Computed values

Task: estimate the DFT-r2SCAN result for HfSi6C3Ge4 (space group R3m).
Answer: cell volume (hexagonal axes, Z = 3) 715.5 Å³

Task: estimate the DFT-PBE result for ReCl3 (rhenium trichloride) (space group R-3m) (remark: it relaxed far from the starting structure).
Answer: cell volume (hexagonal axes, Z = 18) 2290 Å³